r²SCAN+rVV10 gives K2Ge3Cl8 (C2/m) a 3p orbital population per K atom (occupied states) of 6.0, an occupied K 3p band center relative to the valence band maximum of -12.28 eV, a 4s orbital population per Ge atom (occupied states) of 2.0, an occupied Ge 4s band center relative to the valence band maximum of -5.50 eV, a 4p orbital population per Ge atom (occupied states) of 1.5 and a 3p orbital population per Cl atom (occupied states) of 5.5. r2SCAN meta-GGA predicts that PtGaSi (F-43m) has a DOS near E_F (about ±0.2 eV) of 0.333 states/eV per atom, a mean carrier speed at the Fermi energy of 9.505 10⁵ m/s, a free-carrier plasma energy averaged over all directions of 7.281 eV and a mean ρ_0 × λ over crystal directions of 9.807 10⁻¹⁶ Ω m². r²SCAN+rVV10 gives NaCl-type TmBi a CIELAB lightness of 71, a color coordinate a* of 0.00, a b* coordinate in CIELAB colour space of 0.00 and a chroma C* of 0.00. HSE06 hybrid DFT gives substitutional Al on the Zn site complexed with substitutional Li on the Zn site in ZnO (remark: Li_Zn probably holds its hole too weakly here) a complex binding energy for (Al_Zn-Li_Zn)⁰ from Al_Zn⁺ + Li_Zn⁻ (positive means attraction) of 0.55 eV.